Calculated properties

In2NAs (space group No. 160) by r2SCAN -> volume of the unit cell (hexagonal axes) 258.5 Å³, number of formula units Z 3, volume per atom 21.55 Å³
Sr2Fe2OS2H2 (space group No. 139) by HSE06 -> volume of the conventional unit cell (18 atoms) 291.3 Å³
Cd5Al4S11 (space group C2) by r²SCAN+rVV10 -> unit cell volume 917.6 Å³, number of atoms in the cell 40
SnGeSiO6 (space group No. 3) by rigid-ion Morse (force field) -> volume of the conventional unit cell (Z = 1) 161.9 Å³, volume per atom 17.99 Å³
HfMoSi (space group No. 189) by PET-OMAD-S (machine-learned potential) -> cell volume (9 atoms) 145.2 Å³
HgZnSe2 (space group No. 156) by PBEsol -> unit cell volume 102.1 Å³, number of formula units Z 1
BiZn24Ga23O24N24 (space group Cm) by r2SCAN -> volume of the conventional unit cell (192 atoms) 2269 Å³, volume per atom 11.82 Å³
SrPd2GaSi (space group No. 129) by PBEsol -> unit-cell volume (10 atoms) 187.1 Å³
HfTaMo4 (space group Cmmm) by PET-MAD-S 1.6 (machine-learned potential) -> volume of the conventional unit cell 202.4 Å³, number of formula units Z 2
Cs2PdI2Cl4 (space group No. 139) by HSEsol -> cell volume V (Z = 2) 580.7 Å³
AlS (space group No. 194) by PET-OMat-S+D3(BJ) (machine-learned potential) -> cell volume (8 atoms) 169.6 Å³, volume per atom 21.20 Å³
Rh6Pt (space group No. 12) by MS1 -> unit-cell volume 192.7 Å³, number of formula units Z 2
Co2RuSi (space group No. 225) by r2SCAN (remark: doubtful) -> unit-cell volume 191.2 Å³, number of formula units Z 4
GaGe3C3N (space group No. 6) by PET-OMat-S (machine-learned potential) -> cell volume 96.85 Å³, number of atoms in the cell 8
BaCF (space group C2/m) by r2SCAN -> volume of the unit cell 257.3 Å³, number of formula units Z 4
In2TeSe (space group No. 160) by r²SCAN+rVV10 -> unit cell volume (hexagonal axes) 392.1 Å³, number of formula units Z 3, volume per atom 32.68 Å³